Computed values

Formula  Space group  Functional  PDOS(E_F) of nickel 3d orbitals per eV per atom of Ni  PDOS(E_F) of niobium 4d orbitals per eV per atom of Nb  PDOS(E_F) of tellurium 5s orbitals per eV per atom of Te  PDOS(E_F) of tellurium 5p orbitals per eV per atom of Te  PDOS(E_F) of selenium 4p orbitals per eV per atom of Se
NbNi₂TeSe  Pnma  r²SCAN+rVV10  0.70  0.79  0.010  0.33  0.24